Computed values

Calculations on the (11-20) facet of TlPrTe2 [R-3m] (slab thickness = 4.5 Å) with PET-OMat-S (machine-learned potential) yield a surface energy γ of 0.30 J/m2.
Calculations on GaNiNd3Se7 [P63] with DFT-r2SCAN yield an electric field gradient (EFG) V_zz at nickel nuclei of 1.09 ×10²¹ V/m², a η of the EFG at Ni of 0.01, a Ni quadrupolar coupling constant C_Q (absolute value) of 4.27 MHz, a max. NQR freq. (Ni) of 2.14 MHz, an electric field gradient (EFG) V_zz at gallium nuclei of 0.96 ×10²¹ V/m² and a η of the EFG at Ga of 0.00.